Calculated properties

r2SCAN run on CaY2Pt3 (space group P4/mmm) finished: distance to the convex hull = 39 meV/atom, cohesive energy = 5.75 eV per atom, electronic density of states at the Fermi level N(EF) = 0.46 per eV per atom, bare linear specific-heat coefficient γb = 6.54 mJ/(mol K²), density = 10.5 g cm⁻³, heat of formation with spin-orbit effects included = -1.143 eV per atom